DFT results

FePt2Ni (No. 123) (under biaxial strain of +1.5% in the (001) plane, other dimensions fixed) was studied in PBEsol+DMFT, where its largest lasting moment of a d shell in the paramagnet equals 2.873 μB and its largest instantaneous moment of a d shell equals 3.023 μB.